Computed values

La2SbS (space group R-3m) | r²SCAN+rVV10 | La 5d partial density of states at the Fermi level per eV per La atom 0.64 | La 4f partial density of states at the Fermi level per eV per La atom 0.12 | Sb 5s partial density of states at the Fermi level per eV per Sb atom 0.002 | Sb 5p partial density of states at the Fermi level per eV per Sb atom 0.12 | S 3p partial density of states at the Fermi level per eV per S atom 0.051
hexagonal Ru(10-10)/tetragonal ZnSnP2(101) | r²SCAN+rVV10 (remark: this method failed a lab check: work of separation) | work of separation (WoS) 3.32 J m-2
VAs2O7 (space group #4) | r²SCAN+U and HSE06 (remark: signs depend on the cell's orientation) | piezoelectric matrix element d14 (strain-charge form) 3.5 pC/N | piezoelectric matrix element d16 (strain-charge form) 6.5 pC/N | piezoelectric matrix element d21 (strain-charge form) -2.1 pC/N | piezoelectric matrix element d22 (strain-charge form) 4.0 pC/N | piezoelectric matrix element d23 (strain-charge form) -5.6 pC/N | piezoelectric matrix element d25 (strain-charge form) -3.7 pC/N
MoZn6 (space group Fm-3m) | SCAN+rVV10 | DOS within ~0.2 eV of E_F 0.575 states/eV per atom